DFT results

hexagonal Ti5PtSb3 [P6_3/mcm] was studied in r2SCAN, where its absorption of a small sphere in water (400 to 700 nm) equals 15 μm²/μm³ and its absorption of a small sphere in water (700 to 1350 nm) equals 4.7 μm²/μm³.